First-principles data

Ti<sub>3</sub>Rh<sub>5</sub>Pd (P6<sub>3</sub>/mcm, no. 193) | r2SCAN | hull distance: 59 meV atom⁻¹ | cohesive energy E<sub>c</sub>: 5.76 eV atom⁻¹ | N(E<sub>F</sub>): 0.65 per eV per atom | γ<sub>bare</sub>: 13.77 mJ/(mol K²) | calculated density: 9.80 g cm⁻³
Ca<sub>16</sub>Mg<sub>12</sub>Al (Cm, no. 8) | r2SCAN | hull distance: 63 meV atom⁻¹ | cohesive energy E<sub>c</sub>: 2.02 eV atom⁻¹ | N(E<sub>F</sub>): 0.78 per eV per atom | γ<sub>bare</sub>: 53.4 mJ/(mol K²) | calculated density: 1.70 g cm⁻³
Zr<sub>4</sub>InC<sub>2</sub>S (P-6m2, no. 187) | r2SCAN | hull distance: 0.0 meV atom⁻¹ | cohesive energy E<sub>c</sub>: 6.61 eV atom⁻¹ | N(E<sub>F</sub>): 0.21 per eV per atom | γ<sub>bare</sub>: 3.92 mJ/(mol K²) | calculated density: 6.55 g cm⁻³
ZrTiTe<sub>4</sub> (C2/m, no. 12) | r2SCAN+rVV10 | hull distance: 15 meV atom⁻¹ | cohesive energy E<sub>c</sub>: 4.41 eV atom⁻¹ | N(E<sub>F</sub>): 0.32 per eV per atom | γ<sub>bare</sub>: 4.50 mJ/(mol K²) | calculated density: 6.17 g cm⁻³ | formation energy per atom including spin-orbit coupling: -0.924 eV atom⁻¹
Hf<sub>3</sub>TaMn<sub>8</sub> (P1, no. 1) | r2SCAN | hull distance: 27 meV atom⁻¹ | cohesive energy E<sub>c</sub>: 4.54 eV atom⁻¹ | N(E<sub>F</sub>): 0.70 per eV per atom | γ<sub>bare</sub>: 19.9 mJ/(mol K²) | calculated density: 10.35 g cm⁻³ | formation energy per atom including spin-orbit coupling: -0.142 eV atom⁻¹
Ba<sub>2</sub>PdAu<sub>3</sub>Al<sub>4</sub> (P-4m2, no. 115) | r2SCAN | hull distance: 77 meV atom⁻¹ | cohesive energy E<sub>c</sub>: 3.94 eV atom⁻¹ | N(E<sub>F</sub>): 0.55 per eV per atom | γ<sub>bare</sub>: 13.0 mJ/(mol K²) | calculated density: 8.02 g cm⁻³ | formation energy per atom including spin-orbit coupling: -0.685 eV atom⁻¹
Y6Rh2In (Immm) | r2SCAN | hull distance: 6 meV atom⁻¹ | cohesive energy E<sub>c</sub>: 4.85 eV atom⁻¹ | N(E<sub>F</sub>): 0.72 per eV per atom | γ<sub>bare</sub>: 15.39 mJ/(mol K²) | calculated density: 5.99 g cm⁻³
BaNb7O9 (P4/mmm) | r2SCAN | hull distance: 0.0 meV atom⁻¹ | cohesive energy E<sub>c</sub>: 6.79 eV atom⁻¹ | N(E<sub>F</sub>): 0.21 per eV per atom | γ<sub>bare</sub>: 8.3 mJ/(mol K²) | calculated density: 7.04 g cm⁻³
Ni<sub>5</sub>Sn<sub>7</sub> (I4mm, no. 107) | r2SCAN | hull distance: 72 meV atom⁻¹ | cohesive energy E<sub>c</sub>: 3.94 eV atom⁻¹ | N(E<sub>F</sub>): 0.35 per eV per atom | γ<sub>bare</sub>: 9.7 mJ/(mol K²) | calculated density: 8.58 g cm⁻³ | formation energy per atom including spin-orbit coupling: -0.099 eV atom⁻¹
Tl<sub>3</sub>WI<sub>2</sub>Cl<sub>6</sub> (P-1, no. 2) | r2SCAN+U+rVV10 | hull distance: 122 meV atom⁻¹ | N(E<sub>F</sub>): 0.03 per eV per atom | γ<sub>bare</sub>: 1.0 mJ/(mol K²) | calculated density: 5.53 g cm⁻³
YbOs<sub>2</sub>Al<sub>10</sub> (Cmcm, no. 63) | r2SCAN | hull distance: 0.0 meV atom⁻¹ | cohesive energy E<sub>c</sub>: 4.65 eV atom⁻¹ | N(E<sub>F</sub>): 0.44 per eV per atom | γ<sub>bare</sub>: 13.4 mJ/(mol K²) | calculated density: 6.52 g cm⁻³ | formation energy per atom including spin-orbit coupling: -0.475 eV atom⁻¹
TbPdGa<sub>2</sub> (Cmcm, no. 63) | r2SCAN | hull distance: 0.0 meV atom⁻¹ | N(E<sub>F</sub>): 0.40 per eV per atom | γ<sub>bare</sub>: 3.76 mJ/(mol K²) | calculated density: 9.16 g cm⁻³
Ca2Ga2Ge (C2/m) | r2SCAN | hull distance: 131 meV atom⁻¹ | cohesive energy E<sub>c</sub>: 3.29 eV atom⁻¹ | N(E<sub>F</sub>): 0.27 per eV per atom | γ<sub>bare</sub>: 3.20 mJ/(mol K²) | calculated density: 4.23 g cm⁻³
MgMo<sub>6</sub>Te<sub>6</sub> (C2/m, no. 12) | r2SCAN+rVV10 | hull distance: 0.0 meV atom⁻¹ | cohesive energy E<sub>c</sub>: 4.42 eV atom⁻¹ | N(E<sub>F</sub>): 0.16 per eV per atom | γ<sub>bare</sub>: 4.8 mJ/(mol K²) | calculated density: 6.91 g cm⁻³ | formation energy per atom including spin-orbit coupling: -0.350 eV atom⁻¹
La4AuAl (P21/m) | r2SCAN | hull distance: 42 meV atom⁻¹ | cohesive energy E<sub>c</sub>: 4.23 eV atom⁻¹ | N(E<sub>F</sub>): 1.02 per eV per atom | γ<sub>bare</sub>: 14.40 mJ/(mol K²) | calculated density: 7.10 g cm⁻³ | formation energy per atom including spin-orbit coupling: -0.448 eV atom⁻¹
MgTiIrGa (F-43m, no. 216) | r2SCAN | hull distance: 87 meV atom⁻¹ | cohesive energy E<sub>c</sub>: 4.66 eV atom⁻¹ | N(E<sub>F</sub>): 0.32 per eV per atom | γ<sub>bare</sub>: 3.00 mJ/(mol K²) | calculated density: 9.10 g cm⁻³ | formation energy per atom including spin-orbit coupling: -0.560 eV atom⁻¹
ZrPd<sub>5</sub>Pt<sub>6</sub> (Immm, no. 71) | r2SCAN | hull distance: 11 meV atom⁻¹ | cohesive energy E<sub>c</sub>: 5.42 eV atom⁻¹ | N(E<sub>F</sub>): 1.15 per eV per atom | γ<sub>bare</sub>: 32.4 mJ/(mol K²) | calculated density: 16.04 g cm⁻³ | formation energy per atom including spin-orbit coupling: -0.383 eV atom⁻¹
Hf<sub>3</sub>Co<sub>6</sub>Si<sub>2</sub> (Im-3m, no. 229) | r2SCAN | hull distance: 52 meV atom⁻¹ | cohesive energy E<sub>c</sub>: 5.66 eV atom⁻¹ | N(E<sub>F</sub>): 0.70 per eV per atom | γ<sub>bare</sub>: 18.0 mJ/(mol K²) | calculated density: 10.73 g cm⁻³ | formation energy per atom including spin-orbit coupling: -0.505 eV atom⁻¹
Sc<sub>2</sub>Co (I4/mcm, no. 140) | r2SCAN | hull distance: 63 meV atom⁻¹ | N(E<sub>F</sub>): 0.97 per eV per atom | γ<sub>bare</sub>: 6.90 mJ/(mol K²) | calculated density: 4.40 g cm⁻³
Mg<sub>8</sub>Pt<sub>2</sub>Zn (Immm, no. 71) | r2SCAN | hull distance: 37 meV atom⁻¹ | cohesive energy E<sub>c</sub>: 2.85 eV atom⁻¹ | N(E<sub>F</sub>): 0.34 per eV per atom | γ<sub>bare</sub>: 8.7 mJ/(mol K²) | calculated density: 5.26 g cm⁻³ | formation energy per atom including spin-orbit coupling: -0.423 eV atom⁻¹
Hf<sub>4</sub>InGaC<sub>2</sub> (P-6m2, no. 187) | r2SCAN | hull distance: 21 meV atom⁻¹ | cohesive energy E<sub>c</sub>: 6.57 eV atom⁻¹ | N(E<sub>F</sub>): 0.24 per eV per atom | γ<sub>bare</sub>: 4.56 mJ/(mol K²) | calculated density: 11.33 g cm⁻³ | formation energy per atom including spin-orbit coupling: -0.834 eV atom⁻¹
Nb<sub>6</sub>O<sub>13</sub> (C2/m, no. 12) | r2SCAN | hull distance: 32 meV atom⁻¹ | cohesive energy E<sub>c</sub>: 6.77 eV atom⁻¹ | N(E<sub>F</sub>): 0.35 per eV per atom | γ<sub>bare</sub>: 15.8 mJ/(mol K²) | calculated density: 4.90 g cm⁻³
LaNiPtGa<sub>2</sub> (P4/nmm, no. 129) | r2SCAN | hull distance: 8 meV atom⁻¹ | cohesive energy E<sub>c</sub>: 4.83 eV atom⁻¹ | N(E<sub>F</sub>): 0.59 per eV per atom | γ<sub>bare</sub>: 6.90 mJ/(mol K²) | calculated density: 9.54 g cm⁻³ | formation energy per atom including spin-orbit coupling: -0.836 eV atom⁻¹
Y<sub>5</sub>Sc<sub>3</sub>S<sub>8</sub> (R-3m, no. 166) | r2SCAN | hull distance: 24 meV atom⁻¹ | cohesive energy E<sub>c</sub>: 5.71 eV atom⁻¹ | N(E<sub>F</sub>): 0.51 per eV per atom | γ<sub>bare</sub>: 19.2 mJ/(mol K²) | calculated density: 4.37 g cm⁻³
YPtSn (Pnma, no. 62) | r2SCAN | hull distance: 12 meV atom⁻¹ | cohesive energy E<sub>c</sub>: 5.52 eV atom⁻¹ | N(E<sub>F</sub>): 0.42 per eV per atom | γ<sub>bare</sub>: 2.97 mJ/(mol K²) | calculated density: 10.21 g cm⁻³ | formation energy per atom including spin-orbit coupling: -1.158 eV atom⁻¹
Ag7ScF12 (R-3) | r2SCAN | hull distance: 28 meV atom⁻¹ | cohesive energy E<sub>c</sub>: 3.54 eV atom⁻¹ | N(E<sub>F</sub>): 0.25 per eV per atom | γ<sub>bare</sub>: 11.8 mJ/(mol K²) | calculated density: 5.78 g cm⁻³
SrAgSi (P-6m2) | r2SCAN | hull distance: 97 meV atom⁻¹ | cohesive energy E<sub>c</sub>: 3.46 eV atom⁻¹ | N(E<sub>F</sub>): 0.58 per eV per atom | γ<sub>bare</sub>: 4.08 mJ/(mol K²) | calculated density: 4.93 g cm⁻³
orthorhombic Cs6PtCl2 (Pnnm, orthorhombic) | r2SCAN+rVV10 | hull distance: 86 meV atom⁻¹ | cohesive energy E<sub>c</sub>: 2.49 eV atom⁻¹ | N(E<sub>F</sub>): 0.14 per eV per atom | γ<sub>bare</sub>: 2.88 mJ/(mol K²) | calculated density: 3.37 g cm⁻³ | formation energy per atom including spin-orbit coupling: -0.973 eV atom⁻¹
CaIn<sub>2</sub>Sn<sub>2</sub> (Cmcm, no. 63) | r2SCAN | hull distance: 101 meV atom⁻¹ | cohesive energy E<sub>c</sub>: 2.94 eV atom⁻¹ | N(E<sub>F</sub>): 0.54 per eV per atom | γ<sub>bare</sub>: 6.30 mJ/(mol K²) | calculated density: 6.35 g cm⁻³ | formation energy per atom including spin-orbit coupling: -0.256 eV atom⁻¹
YGa<sub>6</sub>Al<sub>5</sub> (Cmmm, no. 65) | r2SCAN | hull distance: 141 meV atom⁻¹ | cohesive energy E<sub>c</sub>: 3.32 eV atom⁻¹ | N(E<sub>F</sub>): 0.40 per eV per atom | γ<sub>bare</sub>: 11.2 mJ/(mol K²) | calculated density: 5.03 g cm⁻³
SrAuIn<sub>3</sub> (I4mm, no. 107) | r2SCAN | hull distance: 0.0 meV atom⁻¹ | cohesive energy E<sub>c</sub>: 3.05 eV atom⁻¹ | N(E<sub>F</sub>): 0.37 per eV per atom | γ<sub>bare</sub>: 4.35 mJ/(mol K²) | calculated density: 7.90 g cm⁻³ | formation energy per atom including spin-orbit coupling: -0.577 eV atom⁻¹
La<sub>2</sub>MgAg<sub>3</sub>Al<sub>4</sub> (P-4m2, no. 115) | r2SCAN | hull distance: 58 meV atom⁻¹ | cohesive energy E<sub>c</sub>: 3.61 eV atom⁻¹ | N(E<sub>F</sub>): 0.51 per eV per atom | γ<sub>bare</sub>: 12.1 mJ/(mol K²) | calculated density: 5.56 g cm⁻³